Computed values

| Compound | Symmetry | System | Theory | Remark | Specific surface energy [J/m2] |
|---|---|---|---|---|---|
| La3ZnGa2 (01-14) surface | P-3m1, trigonal | - | r²SCAN | - | 0.84 |
| Ba4P2O | Cmce | (100) surface | r2SCAN+rVV10 | - | 0.61 |
| ZrTiSn (101) surface | P4/nmm, tetragonal | 10.6 Å thick | r²SCAN | - | 2.10 |
| YNb3O9 (001) surface | Pmc2_1, orthorhombic | - | r²SCAN | - | 0.93 |
| Ni2Al5Te2 (0001) surface | P-3m1, trigonal | NM calculation | r2SCAN+rVV10 | - | 0.18 |
| C18H20N4NiO6 (-111) surface | P-1, triclinic | top layer 2 H, then 2 H and HO | r2SCAN+rVV10 | - | 0.22 |
| Ba5Bi3 | P63/mcm | (11-20) surface | r2SCAN+rVV10 | - | 0.62 |
| KGaTiO4 (100) surface | I-4, tetragonal | - | r²SCAN | - | 0.80 |
| Ti6AuGa (110) surface | Pm-3, cubic | top layer a half-occupied layer of Ti, then 2 Ti and AuGa | r²SCAN | - | 2.17 |
| AgAs3 | R-3m | (01-18) surface | r2SCAN+rVV10 | perhaps lowered by a distortion | 0.53 |
| corundum-type In2O3 (10-17) surface | - | - | r²SCAN | - | 1.48 |
| InAsF6 (02-21) surface | R-3, rhombohedral | - | r2SCAN+rVV10 | - | 0.07 |